DFT results

According to r²SCAN+rVV10, C10H14N8NiO2 [C2/m] has a Weiss constant θ of -1.8 K.

Measurements on CdAs2 (I4122) find a band gap of 1.0 eV (298 K). According to HSE06, CdAs2 [I4122] has a calculated band gap of 0.95 eV.

At the r²SCAN level, an O interstitial (O_{i}) in Te33.33O66.67 glass (mean over sites, Fermi level at the valence band's top, against O2 molecules) (remark: the same calculation in HSE06 failed its lab check; a learned potential made the glass) shows an E_f (q = +1) of -0.21 eV, an E_f (q = 0) of 0.00 eV, an E_f (q = -1) of 1.56 eV and an E_f (q = -2) of 2.18 eV.

At the r²SCAN level, PbCaSiO5 [C2/c] shows a heat of formation of -2.38 eV per atom.

According to r²SCAN, AlInN2 [I-42d] has a vibrational free energy at 50 K of 80 meV/atom, a vibrational free energy at 100 K of 79 meV/atom, a vibrational free energy at 200 K of 72 meV/atom, a vibrational free energy at 298 K of 58 meV/atom, a vibrational free energy at 600 K of -15 meV/atom and a vibrational free energy at 1000 K of -166 meV/atom.

According to r²SCAN, LaZnGa [P63/mmc] has an unscreened Drude plasma energy of 2.83 eV, a minimum Drude plasma frequency over polarization directions of 2.01 eV, a lowest-energy plasmon of 12.56 eV, a solar absorptance of an opaque sample of 47 %, a luminous transmittance of a 10 nm thick film of 31 % and an energy width ΔE of the hyperbolic window of 0.00 eV.

At the PET-OMAD-S (machine-learned potential) level, W4V3 [R-3] shows an elastic constant C44 of 80.64 GPa, a Poisson's ratio (Voigt–Reuss–Hill average) of 0.361, a longitudinal wave velocity of the polycrystalline aggregate of 4.853 km/s, a transverse acoustic velocity vT in polycrystalline form of 2.261 km/s and an elastic-constant Debye temperature TD of 311.1 K.

According to r²SCAN+rVV10, the (001) ScCaSrO3Cl surface [P4/nmm] has a specific surface energy of 0.30 J/m².

At the r²SCAN level, CuAgAs2O6 [C2/c] shows a silver phonon band centre of 78 cm-1, a copper phonon band centre of 125 cm-1, an arsenic phonon band centre of 303 cm-1 and an oxygen phonon band centre of 428 cm-1.

At the r²SCAN level, IrVHf [Imma] shows an absorptive part ε2 of the interband dielectric function averaged from 800 to 2500 nm of 40.

According to PBEsol, Co8RhPt [P4/m] (1 + 1 superlattice) has a density of states within about 0.4 eV of the Fermi energy of 1.242 states/eV per atom, a spin polarization around the Fermi energy of -45.87 % and a highest spin moment of any atom of 1.693 Bohr magnetons.

According to HSE06, Ga on Hf's site next to W on Hf's site in HfZrO4 [Pc] (an ordered alloy) (remark: a level of Ga_Hf–W_Hf may be missing) has a metastable (2-/3-) triple acceptor level above the valence band of 5.17 eV, a metastable (2-/3-) triple acceptor level below the conduction band of 0.41 eV, a metastable (5-/6-) transition level above the valence band of 5.29 eV and a metastable (5-/6-) transition level below the conduction band of 0.29 eV.

At the r²SCAN level, Ca2Ir2GaSi [P4mm] shows an atomic volume of 20.4 Å³ per atom.

At the B3LYP level, Al2ScLaO6 [P4/mmm] (+2.25% shear strain between [100] and [001]) shows a calculated lowest direct band-gap energy E_dir of 3.998 eV.

According to r²SCAN, Ge7Si25 [P1] has a hole–LO-phonon Fröhlich coupling αh of 0.001, a hole polaron binding energy of 0.018 meV, a polaron effective mass mp* (holes) of 0.21 mₑ and an average ħω_LO of 18 meV.

At the HSE06 with spin–orbit coupling level, Cd3HgTe4 [I-42m] shows a S_undoped(600 K) of -510 μV K⁻¹ and a S_undoped(900 K) of -332 μV K⁻¹.

According to r²SCAN's bands fitted to HSE06's (with spin-orbit coupling), olivine-type Mg2GeS4 has an Eg of the adopted band structure in HSE06 with spin-orbit interaction of 3.47 eV.

According to PBEsol, a neutral Ni antisite on the Ru site (NiRu) in RuNiLaGe2 [I-4m2] (25-atom cell) has a density of states within about 0.4 eV of the Fermi energy of 0.687 states/eV per atom.

According to r²SCAN+rVV10, Ga2Cu2Te3S [C2] has an energy offset between the first and second valence bands of 0.03 eV.

According to r²SCAN, Mg2Zr2GaAl [P-6m2] has a density of states at the Fermi level of 0.29 per eV per atom.

At the r²SCAN+rVV10 level, Fm-3m AgCl(100) on Fm-3m CaO(100) shows a work of separation of 0.601 J/m², a minimum interfacial distance of 2.25 Å and a potential step due to the interface dipole of 0.941 eV.

According to r²SCAN, ZnMg2Sb2 [P3m1] (remark: signs depend on the cell's orientation) has a piezoelectric matrix element e15 (stress-charge form) of -0.87 C/m2, a piezoelectric matrix element e22 (stress-charge form) of 0.06 C/m2, a piezoelectric matrix element e31 (stress-charge form) of 0.26 C/m2 and a piezoelectric matrix element e33 (stress-charge form) of -1.52 C/m2.

According to WC, In2Rh [Fm-3m] has a min. optical phonon freq. at Γ (imag. as negative) of 143.6 cm-1.

At the r²SCAN+rVV10 level, Ba3SnO(100) deposited on AlO2H(100) (remark: this method failed a lab check: work of separation) shows a work of separation of 0.59 J/m².